Computed values

With HSE, we obtain for WRb3I2F6 (#12) a computed electronic band gap of 2.18 eV.

With B3LYP, we obtain for HfZnAg2Te4 (#82) a computed electronic band gap of 1.99 eV.

With DD-r2SCANH with spin-orbit coupling, we obtain for GaNbO4 (C2/m) a computed electronic band gap of 6.10 eV.

Calculations on K2Bi2SeS3 (P1) with r2SCAN+rVV10 yield a computed electronic band gap of 1.56 eV.